DFT results

Compound & Theory & Remark & Calculated gap without tail states [eV] \\
\hline
a-Ge0.28Sb0.17S0.55 & HSE06 & a learned potential made the glass & 2.264 \\